First-principles data

* K3NbO8 in I-42m, tetragonal: r2SCAN m_h (∥ ab) 4.1 m₀, m_h* (∥ c) 14 m₀
* Br7K3Sn2 in I4/mmm, tetragonal: r2SCAN+rVV10 m_h (∥ ab) 0.096 m₀
* ScPaGeO6 in P-31c: r2SCAN m_h (∥ ab) 6.5 m₀, m_h* (∥ c) 1.4 m₀
* BaIn2Te4 in I422: r2SCAN+rVV10 m_h (∥ ab) 1.4 m₀, m_h* (∥ c) 0.28 m₀